* ordered PbSnSeS0.5Te0.5 [No. 38]: rVV10 (remark: doubtful: the cell and its end members may not have kept one structure) energy relative to the composition-weighted average of Pb2Sn2S3Te and Pb2Sn2Se3Te in their Amm2 forms 4.560 meV atom⁻¹